DFT results

r2SCAN+rVV10 gives Bi4O3(BO3)2 (space group P21/c) a net magnetic moment of 0.00 μB per formula unit.

HSE06 gives Fe3Ge (space group Pm-3m) a magnetic moment of 8.52 μB per formula unit.

r2SCANh gives In2GeTe6 (space group C2/c) a total magnetic moment of 0.00 μB per formula unit.

r2SCAN gives W2FeB2 (space group Immm) (remark: the magnetic order is undecided) a total magnetic moment of 0.00 μB per formula unit.

r2SCAN+rVV10 predicts that CsUTe2Cl (space group P21/m) has a magnetic moment per formula unit of 0.00 μB.

optB86b-vdW gives Cu3RuS8 (space group R-3) a total magnetic moment of 0.00 μB/formula unit.

r2SCAN gives KLiReF6 (space group P-31c) a net magnetic moment of 3.00 μB/formula unit.

r2SCAN predicts that Ni5AuSe8 (space group F-43m) has a total magnetic moment of 1.46 μB per formula unit.

r2SCAN predicts that CsNiSiO4 (space group P31c) has a magnetic moment of 0.00 μB/formula unit.

r2SCAN gives Sc4Co2Rh (space group R-3m) a total spin moment of 0.00 μB/formula unit.

HSE06 predicts that Rb2(CO2)2(C2O4) (space group C2/m) has a total magnetic moment per formula unit of 0.00 Bohr magnetons.

r2SCAN+rVV10 predicts that LiAs3O4Cl2 (space group P21) has a magnetic moment per formula unit of 0.00 μB.

r2SCAN+rVV10 predicts that Cs6InO3 (space group C2/m) has a net moment of 0.00 μB/formula unit.

r2SCAN predicts that lanthanum orthoborate (space group C2/c) has a magnetic moment of 0.00 μB per formula unit.

optB86b-vdW predicts that FeCoNi2 (space group Pmm2) (remark: another spin order may be lower) has a magnetic moment of 5.40 μB per formula unit.

PBEsol predicts that Ni3Cu (space group P4/mmm) (remark: other calculations of this phase find no net moment) has a magnetic moment of 1.64 μB/formula unit.

HSE06 predicts that MgBeSn2P4 (space group I-4) has a total magnetic moment per formula unit of 0.00 μB.

r2SCAN predicts that LuNiB4 (space group Pbam) has a magnetic moment per formula unit of 0.00 μB.

v2-sregTM predicts that NiNbO3 (space group R-3c) (remark: another spin order may be lower) has a total spin moment of 1.00 μB per formula unit.

r2SCAN predicts that HfMoSi (space group P-62m) has a total magnetic moment per formula unit of 0.58 μB.

r2SCAN gives Hf2Pd2Au (space group Cmcm) a magnetic moment per formula unit of 0.00 μB.

r2SCAN predicts that NaCaIBr2 (space group Cmcm) has a total spin moment of 0.00 μB/formula unit.

PBEsol gives TiMoC2 (space group P63/mmc) a magnetic moment per formula unit of 0.00 μB.

M06-SX gives Eu2H3Cl (space group P-3m1) a net magnetic moment of 14.00 μB/formula unit.